Calculated properties

With r2SCAN meta-GGA, we obtain for PaCa$_{2}$N$_{3}$ (space group C2/c) a B$_{0}$ of 131 GPa.
Calculations on HgZnGa3As3Se2 (space group Cc) with r2SCAN meta-GGA yield a B$_{0}$ of 64 GPa.
With r2SCAN meta-GGA, we obtain for Co$_{2}$La$_{3}$Si$_{2}$N$_{3}$ (space group I4/mmm) a B$_{0}$ of 151 GPa.
With r2SCAN meta-GGA, we obtain for Al4GeS7 (space group Pmn21) a B$_{0}$ of 26 GPa.